1. ZrCo2Al5 [I4/mmm]: DFT-r2SCAN unscreened plasma energy of free electrons 3.31 eV, least unscreened plasma energy over polarisations 2.36 eV, lowest plasmon 17.56 eV, sunlight absorbed by an opaque piece 48 %, daylight through a 10 nm film 25 %, width of hyperbolic range 0.00 eV
2. Sc6Zn23Si [No. 225]: DFT-r2SCAN unscreened plasma energy of free electrons 3.25 eV, lowest plasmon 13.30 eV, plasmonic quality −ε1/ε2 at 633 nm 0.18, sunlight absorbed by an opaque piece 37 %, daylight through a 10 nm film 24 %, mean interband ε2 from 800 to 2500 nm 54